## (010) orthorhombic CuMnVO₄ surface (space group Cmcm, No. 63), half a layer of O termination above Cu, V, 2 O, 2 Mn, 2 O, V, Cu and 4 O
r²SCAN+U results
calculated energy gap at the surface: 1.25 eV

## CuNiGe3O8 (space group Cm)
LDA+U+SOC results
net spin moment: 0.23 μB per atom